DFT results

[HSE06] TbTlTe2 (space group R-3m), hole transport: S (300 K, doping 1e+18 cm⁻³) = 288 μV/K, S (300 K, doping 1e+19 cm⁻³) = 117 μV/K, S (300 K, doping 1e+20 cm⁻³) = 33 μV/K
[r2SCAN] La2N2Te (space group C2/c), neutral missing lanthanum atom (v_{La}), La-rich growth conditions: energy of formation = 4.48 eV
[r2SCAN] ReBa2KN4 (space group P2_1): splitting of the top two valence bands = 0.00 eV
[r2SCAN with spin–orbit coupling] platinum(IV) sulfate (space group C2/m), electron carriers: highest power factor normalised by the relaxation time at 300 K = 6.7 ×10¹⁰ W/(m K² s), highest power factor normalised by the relaxation time at 600 K = 11 ×10¹⁰ W/(m K² s), highest power factor normalised by the relaxation time at 900 K = 12 ×10¹⁰ W/(m K² s)
[HSE06+BSE] C8H5ClN4 (space group P-1), ε_biax = +1% in the (001) plane: binding energy E_bind of the lowest momentum-direct exciton = 2.007 eV
[r2SCAN] Rh2Ca3Si2 (space group Pbcm): resistivity–mean free path product along the worst axis = 131 ×10⁻¹⁶ Ω m²
[HSE03+SOC] Pd2AuGa2 (space group P4/mbm), (100) surface, 3.6 Å film: theoretical E_g = 0.00 eV
[r2SCAN] TiP2S6 (space group Fdd2), at 300 K: cutoff frequency for 50% of the phonon heat transport = 35 cm⁻¹, cutoff frequency for 90% of the phonon heat transport = 104 cm⁻¹
[r2SCAN+rVV10] La2CaSbN (space group P4/mmm): atomic volume = 24.9 Å3/atom
[r2SCAN] Pd6SrSi4 (space group P-6m2): V_zz at the Sr nucleus = -2.56 ×10²¹ V/m², (V_xx − V_yy)/V_zz at the Sr site = 0.00, Sr NQCC (absolute value) = 18.8 MHz, position of the highest-frequency peak in the strontium NQR spectrum = 3.14 MHz
[r2SCAN] Pd4NiSr2Sb3 (space group P-4m2), Sb-121 Mossbauer data: average Mössbauer isomer shift (IS) referenced to InSb = 1.41 mm/s
[HSE06] Ni5V (space group F-43m), constrained to the TaNi5 lattice: N(E) within ~0.2 eV of E_F = 0.524 states/eV per atom
[r2SCAN] Al9PdBa (space group P6_3/mmc): free-carrier plasma energy without interband screening = 4.11 eV, lowest of the three principal unscreened plasma energies = 3.69 eV, lowest plasmon energy = 13.21 eV, Q_LSP (−ε′/ε″) at 633 nm = 0.34, solar absorptance α_s (opaque) = 31 %, luminous transmittance of a 10 nm thick film = 12 %
[r2SCAN] Re2BiO6 (space group C2/c): average interband contribution to Im(ε) in the 800–2500 nm range = 13
[r2SCAN] BeCd3S4 (space group P-43m): first moment of the normalized cadmium partial phonon density of states = 101 cm⁻¹, first moment of the normalized beryllium partial phonon density of states = 426 cm⁻¹, first moment of the normalized sulfur partial phonon density of states = 257 cm⁻¹
[r2SCAN+U] Co2CaBa3O8 (space group P-3m1): electron DOS effective mass = 14 m_e, CB effective density of states at 300 K = 1.3e+21 cm⁻³, energy distance to the next-lowest conduction band with the same spin orientation = 0.00 eV, m_h* = 5.2 m_e, m_h* (DOS) = 14 m_e, N_v at 300 K = 1.2e+21 cm⁻³
[r2SCAN] SrMgS2O8 (space group R-3), 300 K: median mean free path Λ of thermal energy carriers = 7.0 nm, thermal-conductivity-weighted median phonon group velocity = 2.7 km s⁻¹, median relaxation time of heat-carrying phonons = 2.6 ps
[r2SCAN with HSE06's shift] amorphous Sn49Zn32In19 oxide (remark: a learned potential made the glass): refractive index at a wavelength of 633 nm = 2.077
[r2SCAN] GaAuHf (space group P-6m2): magnetic moment per atom = 0.00 μ_B/atom
[r2SCAN+U] V3Ni2CuCa2O12 (space group P2_1/c), temperature: 300 (remark: without scattering by spins): lattice thermal conductivity along the most conductive direction at 300 K (BTE, r2SCAN+U) = 2.05 W/m·K, average lattice thermal conductivity of the isotopically pure crystal at 300 K (BTE, r2SCAN+U) = 1.87 W/m·K, lattice thermal conductivity along the a axis at 300 K from the Boltzmann transport equation with r2SCAN+U = 1.89 W/m·K, κ_lat,b (300 K, BTE, r²SCAN+U) = 1.69 W/m·K, c-axis lattice thermal conductivity at 300 K from the Boltzmann transport equation with r2SCAN+U = 2.05 W/m·K
[HSE06] InGdCl6 (space group C2): theoretical smallest direct gap = 4.90 eV
[HSE06 with spin–orbit coupling] InSb2Se (space group C2/m), electron carriers: S (300 K, doping 1e+18 cm⁻³) = -254 μV/K, S (300 K, doping 1e+19 cm⁻³) = -176 μV/K, S (300 K, doping 1e+20 cm⁻³) = -82 μV/K, S (300 K, doping 1e+21 cm⁻³) = -37 μV/K
[r2SCAN] AgMoSc2 (space group P4/mmm): CIE L* = 77, colour parameter a* = 3, b* = 2, chroma C* = 3
[PBEsol] Pb3MgS2Se2 (space group R3m): theoretical lowest direct bandgap = 0.380 eV
[r2SCAN] Al2Pt4Nb3 (space group C2/m): CIE L* = 82, colour parameter a* = 1, b* = 0.00, chroma C* = 1
[r2SCAN] elpasolite YbKCs2F6: linear pressure coefficient of E_g = 0.4 meV/GPa, theoretical change in band gap per unit volumetric strain = -0.02 eV, theoretical direct band gap deformation potential ∂E_g,dir/∂ln V = -0.07 eV, normalized volume derivative of the magnetic moment, (V/M)(dM/dV) = -0.01, bulk modulus −V(∂P/∂V) = 35.3 GPa
[r2SCAN] Cr3Sr4O9 (space group P3) (remark: the magnetic order is undecided): largest atomic magnetic moment = 2.33 μB, saturation magnetic polarisation J_s = 0.04 T, magnetic energy difference ΔE = E_other − E_FM (lowest-energy other order) = -34 meV per magnetic atom
[r2SCAN+rVV10] Nb3PoAt7 (space group P3m1): V_zz at the Nb nucleus = -8.75 ×10²¹ V/m², (V_xx − V_yy)/V_zz at the Nb site = 0.03, Nb NQCC (absolute value) = 67.7 MHz, position of the highest-frequency peak in the niobium NQR spectrum = 11.3 MHz, V_zz at the Po nucleus = -3.06 ×10²¹ V/m², (V_xx − V_yy)/V_zz at the Po site = 0.00
[r2SCAN] GaTi2N (space group R-3m): a-axis length = 2.992 angstrom, cell parameter along the c axis = 20.01 angstrom, calculated density = 5.764 g/cm³, mean distance to the closest neighbouring atom = 2.254 angstrom, minimum distance from Ga to its nearest neighbors = 2.780 angstrom, d_max from Ga to its first coordination shell = 2.992 angstrom [expt.: GaTi2N (hexagonal, P63/mmc): density 5.75 g/cm³ (calculated from lattice parameters)]
[r2SCAN] MnMoTa2 (space group Pmma): number of electrons in occupied 5d states per Ta atom = 3.9, tantalum 5d band centre (filled states only, Fermi level at zero) = -2.42 eV, number of electrons in occupied 4d states per Mo atom = 5.4, molybdenum 4d band centre (filled states only, Fermi level at zero) = -2.21 eV, number of electrons in occupied 3d states per Mn atom = 5.9, manganese 3d band centre (filled states only, Fermi level at zero) = -1.68 eV
[r2SCAN] Cd4Se3S (space group I-42m): theoretical E_g = 1.15 eV
[r2SCAN+U shifted to the HSE06 gap] CrGaCl2F (space group P4/mmm): theoretical absorption onset energy minus bandgap = 1.30 eV, lowest photon energy with direct absorption coefficient α_dir ≥ 10 μm⁻¹ = 3.02 eV, optical absorption coefficient for vertical transitions at a wavelength of 589 nm = 0.00 per μm, theoretical maximum power conversion efficiency of a 0.5 μm thick solar cell from direct absorption = 2.4 %